First-principles data

Task: estimate the DFT-r2SCAN result for a random alloy of (V₀.₈₇₅Nb₀.₁₂₅)₂O₅ in C2/c.
Answer: volume 10.5 Å³ per atom